Mg$_{2}$Zn (Pnma) by r2SCAN → 400–700 nm absorption cross section per volume of a sphere in water in the small-particle limit 5.9 μm²/μm³, 700–1350 nm absorption cross section per volume of a sphere in water in the small-particle limit 1.7 μm²/μm³
Ba2Au7Zn (P-4m2) by r2SCAN → 400–700 nm absorption cross section per volume of a sphere in water in the small-particle limit 26 μm²/μm³, 700–1350 nm absorption cross section per volume of a sphere in water in the small-particle limit 6.3 μm²/μm³
Y$_{3}$Pd$_{2}$Al$_{4}$ (C2/m) by r2SCAN → 400–700 nm absorption cross section per volume of a sphere in water in the small-particle limit 22 μm²/μm³, 700–1350 nm absorption cross section per volume of a sphere in water in the small-particle limit 4.4 μm²/μm³
TiMo$_{7}$ (R$\bar{3}$m) by r2SCAN → 400–700 nm absorption cross section per volume of a sphere in water in the small-particle limit 9.9 μm²/μm³, 700–1350 nm absorption cross section per volume of a sphere in water in the small-particle limit 3.7 μm²/μm³
Nb3Mo (Fm-3m) by r2SCAN → 400–700 nm absorption cross section per volume of a sphere in water in the small-particle limit 11 μm²/μm³, 700–1350 nm absorption cross section per volume of a sphere in water in the small-particle limit 4.1 μm²/μm³
BaRh2Ge2 (I4/mmm) by r2SCAN → 400–700 nm absorption cross section per volume of a sphere in water in the small-particle limit 17 μm²/μm³, 700–1350 nm absorption cross section per volume of a sphere in water in the small-particle limit 6.0 μm²/μm³
La$_{2}$PdCuGe$_{2}$ (P$\bar{6}$m2) by r2SCAN → 400–700 nm absorption cross section per volume of a sphere in water in the small-particle limit 20 μm²/μm³, 700–1350 nm absorption cross section per volume of a sphere in water in the small-particle limit 6.0 μm²/μm³
Ba3Bi2ScO9 (P-3m1) by r2SCAN → 400–700 nm absorption cross section per volume of a sphere in water in the small-particle limit 7.4 μm²/μm³, 700–1350 nm absorption cross section per volume of a sphere in water in the small-particle limit 3.0 μm²/μm³
Cu2ZnSnTe3Se (Cm) by r2SCAN+rVV10 → 400–700 nm absorption cross section per volume of a sphere in water in the small-particle limit 7.5 μm²/μm³, 700–1350 nm absorption cross section per volume of a sphere in water in the small-particle limit 4.4 μm²/μm³
TaPdAu (Imm2) by r2SCAN → 400–700 nm absorption cross section per volume of a sphere in water in the small-particle limit 13 μm²/μm³, 700–1350 nm absorption cross section per volume of a sphere in water in the small-particle limit 4.3 μm²/μm³
CaMg6In2 (P4/mmm) by r2SCAN → 400–700 nm absorption cross section per volume of a sphere in water in the small-particle limit 11 μm²/μm³, 700–1350 nm absorption cross section per volume of a sphere in water in the small-particle limit 3.0 μm²/μm³
ZrTi$_{2}$Pt$_{9}$ (P4/mmm) by r2SCAN → 400–700 nm absorption cross section per volume of a sphere in water in the small-particle limit 6.2 μm²/μm³, 700–1350 nm absorption cross section per volume of a sphere in water in the small-particle limit 2.2 μm²/μm³
YSc$_{2}$Pt$_{2}$In$_{3}$ (Amm2) by r2SCAN → 400–700 nm absorption cross section per volume of a sphere in water in the small-particle limit 17 μm²/μm³, 700–1350 nm absorption cross section per volume of a sphere in water in the small-particle limit 4.1 μm²/μm³
LaPd6Al4 (P-6m2) by r2SCAN → 400–700 nm absorption cross section per volume of a sphere in water in the small-particle limit 20 μm²/μm³, 700–1350 nm absorption cross section per volume of a sphere in water in the small-particle limit 5.5 μm²/μm³
Sc$_{2}$Rh$_{4}$GaSn (R$\bar{3}$m) by r2SCAN → 400–700 nm absorption cross section per volume of a sphere in water in the small-particle limit 13 μm²/μm³, 700–1350 nm absorption cross section per volume of a sphere in water in the small-particle limit 4.7 μm²/μm³
Sc$_{2}$MgPd$_{4}$In (P4/mmm) by r2SCAN → 400–700 nm absorption cross section per volume of a sphere in water in the small-particle limit 27 μm²/μm³, 700–1350 nm absorption cross section per volume of a sphere in water in the small-particle limit 5.7 μm²/μm³
Pt$_{2}$Ag$_{3}$Au$_{3}$ (Immm) by r2SCAN → 400–700 nm absorption cross section per volume of a sphere in water in the small-particle limit 22 μm²/μm³, 700–1350 nm absorption cross section per volume of a sphere in water in the small-particle limit 4.2 μm²/μm³
Mg$_{3}$Ag$_{4}$Sn$_{2}$ (C2/m) by r2SCAN → 400–700 nm absorption cross section per volume of a sphere in water in the small-particle limit 12 μm²/μm³, 700–1350 nm absorption cross section per volume of a sphere in water in the small-particle limit 4.4 μm²/μm³
TaV$_{3}$Mn$_{4}$ (Pmmm) by r2SCAN → 400–700 nm absorption cross section per volume of a sphere in water in the small-particle limit 10 μm²/μm³, 700–1350 nm absorption cross section per volume of a sphere in water in the small-particle limit 6.1 μm²/μm³
alpha-Mn-type Ti$_{5}$Re$_{24}$ by r2SCAN → 400–700 nm absorption cross section per volume of a sphere in water in the small-particle limit 7.9 μm²/μm³, 700–1350 nm absorption cross section per volume of a sphere in water in the small-particle limit 2.7 μm²/μm³
SrPdPt$_{2}$Ga$_{4}$ (R$\bar{3}$m) by r2SCAN → 400–700 nm absorption cross section per volume of a sphere in water in the small-particle limit 27 μm²/μm³, 700–1350 nm absorption cross section per volume of a sphere in water in the small-particle limit 4.3 μm²/μm³
TiPd$_{2}$Cu$_{2}$ (C2/m) by r2SCAN → 400–700 nm absorption cross section per volume of a sphere in water in the small-particle limit 10 μm²/μm³, 700–1350 nm absorption cross section per volume of a sphere in water in the small-particle limit 4.0 μm²/μm³
Ca$_{2}$RhAg (P4/mmm) by r2SCAN → 400–700 nm absorption cross section per volume of a sphere in water in the small-particle limit 35 μm²/μm³, 700–1350 nm absorption cross section per volume of a sphere in water in the small-particle limit 3.8 μm²/μm³
Ba$_{3}$Cu$_{4}$Si$_{2}$ (C2/m) by r2SCAN → 400–700 nm absorption cross section per volume of a sphere in water in the small-particle limit 24 μm²/μm³, 700–1350 nm absorption cross section per volume of a sphere in water in the small-particle limit 6.0 μm²/μm³
SrRh6Si3As (P-6m2) by r2SCAN → 400–700 nm absorption cross section per volume of a sphere in water in the small-particle limit 14 μm²/μm³, 700–1350 nm absorption cross section per volume of a sphere in water in the small-particle limit 4.4 μm²/μm³
TiTaInC (P-6m2) by r2SCAN → 400–700 nm absorption cross section per volume of a sphere in water in the small-particle limit 12 μm²/μm³, 700–1350 nm absorption cross section per volume of a sphere in water in the small-particle limit 5.1 μm²/μm³
BaCo$_{2}$N$_{2}$ (I4/mcm) by r2SCAN → 400–700 nm absorption cross section per volume of a sphere in water in the small-particle limit 13 μm²/μm³, 700–1350 nm absorption cross section per volume of a sphere in water in the small-particle limit 4.0 μm²/μm³
Y$_{2}$HfZn$_{6}$ (P6/mmm) by r2SCAN → 400–700 nm absorption cross section per volume of a sphere in water in the small-particle limit 24 μm²/μm³, 700–1350 nm absorption cross section per volume of a sphere in water in the small-particle limit 6.2 μm²/μm³
CaLaAl (R$\bar{3}$m) by r2SCAN → 400–700 nm absorption cross section per volume of a sphere in water in the small-particle limit 17 μm²/μm³, 700–1350 nm absorption cross section per volume of a sphere in water in the small-particle limit 3.9 μm²/μm³
YZnSi (P6$_{3}$/mmc) by r2SCAN → 400–700 nm absorption cross section per volume of a sphere in water in the small-particle limit 15 μm²/μm³, 700–1350 nm absorption cross section per volume of a sphere in water in the small-particle limit 7.0 μm²/μm³
La$_{2}$NiPt$_{3}$Ga$_{4}$ (P$\bar{4}$m2) by r2SCAN → 400–700 nm absorption cross section per volume of a sphere in water in the small-particle limit 22 μm²/μm³, 700–1350 nm absorption cross section per volume of a sphere in water in the small-particle limit 6.0 μm²/μm³
ScZnGa (P$\bar{6}$m2) by r2SCAN → 400–700 nm absorption cross section per volume of a sphere in water in the small-particle limit 16 μm²/μm³, 700–1350 nm absorption cross section per volume of a sphere in water in the small-particle limit 6.4 μm²/μm³